Simulation summary

[r2SCAN meta-GGA] rock-salt CsH in Fm-3m: conventional cell volume = 259.3 Å³, number of atoms in the cell = 8, volume per atom = 32.41 Å³